Computed values

According to SevenNet-0 (machine-learned potential), LaIrAl2 (space group Cmcm) has a unit cell volume of 330.8 Å³ and a number of formula units Z of 4.
At the r2SCAN meta-GGA level, VNi2Ga (space group Fm-3m) shows a unit-cell volume of 190.6 Å³, a number of formula units Z of 4 and a volume per atom of 11.92 Å³.
At the EAM (force field) level, FePt3Ni12 (space group P4/mmm) shows a unit cell volume (Z = 1) of 181.1 Å³.
According to DFT (PBEsol), Mg3Be2Se4Te (space group Imm2) has a unit cell volume of 459.3 Å³, a number of atoms in the cell of 20 and a volume per atom of 22.96 Å³.
According to DFT (PBEsol), Cd6S5Te (space group P3m1) has a unit-cell volume (12 atoms) of 313.6 Å³.
According to HSE06 hybrid DFT, La3SbO7 (space group Cmcm) has a unit-cell volume of 658.2 Å³ and a number of formula units Z of 4.
At the EAM (force field) level, B19 TiAu (space group Pmma) shows a cell volume (Z = 2) of 71.68 Å³ and a volume per atom of 17.92 Å³.
According to r2SCAN meta-GGA, KAgCdTe2 (space group I-4m2) has a conventional cell volume of 316.2 Å³, a number of formula units Z of 2 and a volume per atom of 31.62 Å³.
At the r2SCAN meta-GGA level, La4SeS3O4 (space group Cm) shows a volume of the conventional unit cell of 476.7 Å³, a number of formula units Z of 2 and a volume per atom of 19.86 Å³.
According to r2SCAN meta-GGA, TaBe3 (space group R-3m) has a cell volume V (hexagonal axes, Z = 9) of 373.7 Å³ and a volume per atom of 10.38 Å³.
At the DFT (PBEsol) level, bcc lithium shows a volume of the unit cell (2 atoms) of 40.25 Å³.
At the DFT-LDA level, shandite-type Ni3Sn2S2 shows a unit cell volume (hexagonal axes, 21 atoms) of 322.8 Å³ and a volume per atom of 15.37 Å³.
According to r2SCAN+rVV10, Mg3In6SnTe6I8 (space group P3m1) has a unit cell volume of 861.1 Å³ and a number of atoms in the cell of 24.
According to DFT (PBEsol), SrRh4P3 (space group P4/mmm) has a cell volume V (8 atoms) of 129.3 Å³.
At the r2SCAN meta-GGA level, hafnium(IV) nitride (space group Pnma) shows a cell volume (Z = 4) of 338.8 Å³.
At the MACE-MPA-0 (machine-learned potential) level, Bi4O4TeS (space group Cmmm) shows a volume of the unit cell of 384.5 Å³ and a number of atoms in the cell of 20.
According to r2SCAN meta-GGA, ScHfN (space group P3m1) has a volume of the unit cell of 47.19 Å³ and a number of atoms in the cell of 3.
According to r2SCAN meta-GGA, In2AlP2As (space group Cm) has a cell volume V of 593.3 Å³ and a number of formula units Z of 4.
According to rev-vdW-DF2, Cs2HgSn3Se8 (space group P2_12_12_1) has a cell volume of 1874 Å³, a number of atoms in the cell of 56 and a volume per atom of 33.47 Å³.
According to DFT (PBEsol), c-boron phosphide has a volume of the unit cell of 92.41 Å³ and a number of formula units Z of 4.
According to r2SCAN meta-GGA, AuCu3-type YIn3 (space group Pm-3m) has a cell volume of 98.51 Å³ and a number of formula units Z of 1.
At the HSE06 hybrid DFT level, Ti2MnIn (space group Cmmm) shows a unit cell volume (Z = 2) of 126.3 Å³.
According to BEEF-vdW, BaHfP2O8 (space group P-3m1) has a volume of the unit cell of 185.9 Å³ and a number of formula units Z of 1.
According to PBEsol+D3(BJ), arsenic telluride (space group C2/m) has a volume of the unit cell (10 atoms) of 258.1 Å³.
At the r2SCAN meta-GGA level, CaPbCdO2Cl2 (space group Cm) shows a volume of the unit cell (14 atoms) of 291.7 Å³ and a volume per atom of 20.83 Å³.
According to r2SCAN meta-GGA, GaBP2 (space group Cmmm) has a cell volume V (16 atoms) of 264.8 Å³.
According to DFT (PBEsol), Bi2SeO6 (space group Cmce) has a unit-cell volume of 447.6 Å³ and a number of formula units Z of 4.
At the AM05 level, AuAg (space group Pmmn) shows a conventional cell volume of 67.10 Å³ and a number of atoms in the cell of 4.
At the PET-OMat-S (machine-learned potential) level, Ta2O5 (space group Cmmm) shows a conventional cell volume of 197.9 Å³, a number of formula units Z of 2 and a volume per atom of 14.14 Å³.
According to PET-MAD-S 1.6 (machine-learned potential), RbNa2Bi (space group Fm-3m) has a unit-cell volume of 513.2 Å³ and a number of formula units Z of 4.
At the MACE-MPA-0 (machine-learned potential) level, PtNi2Si4 (space group R-3m) shows a unit-cell volume (hexagonal axes) of 292.5 Å³ and a number of atoms in the cell of 21.
At the r2SCAN meta-GGA level, Mn3FeCo4 (space group P4/mmm) shows a unit cell volume of 91.86 Å³ and a number of formula units Z of 1.